DFT results

Calculations on W3CrO12 (I4mm, tetragonal) (same cell size and shape as W3MoO12) with EV93 yield a reflectance at 589 nm of 29.12 %, a real refractive index (589 nm) of 2.652, a real refractive index (193 nm) of 0.948 and a 193 nm extinction coefficient of 1.261. Calculations on Sn3Te (P4/mmm) with GGA-PBEsol yield a reflectance at 589 nm of 82.86 %, a real refractive index (589 nm) of 1.795, a 589 nm extinction coefficient of 5.838, a real refractive index (193 nm) of 0.816 and a 193 nm extinction coefficient of 2.229. Calculations on ordered Ta0.75Nb0.25Al3 (Im-3m, cubic) with rev-vdW-DF2 yield a reflectance at 589 nm of 50.95 %, a real refractive index (589 nm) of 1.867, a 589 nm extinction coefficient of 2.647, a real refractive index (193 nm) of 1.339 and a 193 nm extinction coefficient of 2.985. With r²SCAN, we obtain for tetragonal WB (uniaxial strain ε = +3% along [100]) a reflectance at 589 nm of 62.26 %, a real refractive index (589 nm) of 3.555, a 589 nm extinction coefficient of 4.115, a real refractive index (193 nm) of 2.389 and a 193 nm extinction coefficient of 2.535.